First-principles data

Calculations on Ta₆MoCr in I4/mmm with DFT (r2SCAN) yield a field gradient Vzz (Mo) of -2.88 ×10²¹ V/m², a field gradient's asymmetry (Mo) of 0.00, a quadrupole coupling size (Mo) of 1.53 MHz, a highest NQR line (Mo) of 0.460 MHz, a field gradient Vzz (Cr) of 1.09 ×10²¹ V/m² and a field gradient's asymmetry (Cr) of 0.00.
With DFT (r2SCAN), we obtain for ScTiCoRu in P4mm a net magnetic moment of 0.00 μB/atom.
With r2SCAN+rVV10, we obtain for K₂NiVS₄ in Fddd a highest phonon frequency of 494 cm-1, a highest longitudinal phonon frequency at gamma of 494 cm-1, a mean phonon frequency of 202 cm-1, a Debye temperature of the mean phonon frequency of 388 K, a widest phonon gap of 88 cm-1 and a zero point energy of 37.6 meV/atom.
Calculations on Ag₂F₃ in R3̄c (initial space group R3̄) with hybrid DFT (HSE06) (remark: doubtful: the run may have ended in a false, metastable or unconverged electronic or spin state) yield a density of states within about 0.2 eV of the Fermi level of 0.296 states/eV per atom.
Calculations on the interface between Pt₅Ga₃ and 3C-SiC(001) with r2SCAN with HSE06 band edges (remark: this method failed its lab check) yield an electron barrier of 0.68 eV and a hole barrier of 1.54 eV.
With r2SCAN+U, we obtain for Ag2NiAlF7 in Imma a hole mass (along b) of 11 m_e and a hole mass (along a) of 27 m_e.
Calculations on MnNi₂Cu in I4̄m2 with DFT (r2SCAN) yield a reflectance (450 nm) of 61 %, a reflectance (550 nm) of 62 %, a reflectance (633 nm) of 65 % and a reflectance (650 nm) of 65 %.
With r2SCAN+rVV10 with HSE06 band edges, we obtain for Pnma SnS(100) on I-42d MgSiAs2(100) a valence offset (film less substrate) of -0.48 eV and a conduction offset (film less substrate) of -1.00 eV.
Calculations on a vacancy on the N sublattice (VN) in ZnBeSi₂N₄ in I4̄ with r2SCAN with HSE06 band edges (remark: further charges may be stable) yield a unpaired electrons (charge +3) of 0.00, a unpaired electrons (charge +1) of 0.00, a unpaired electrons (charge 0) of 1 and a unpaired electrons (charge -1) of 0.00.
Calculations on MnSb₂S₄ in Pnma with DFT (r2SCAN) yield an elastic constant (C44) of 19.6 GPa, an elastic constant (C55) of 16.7 GPa and an elastic constant (C66) of 32.4 GPa.
With MACE-MPA-0 (machine-learned potential), we obtain for Mg3SnSSe3 in Cm a bulk modulus of 55 GPa.
Calculations on P6/mmm SrAg5(11-21) on Pbcn BiVO4(010) with r2SCAN+rVV10 yield a shortest distance across of 2.41 Å and an interface dipole of -1.30 eV.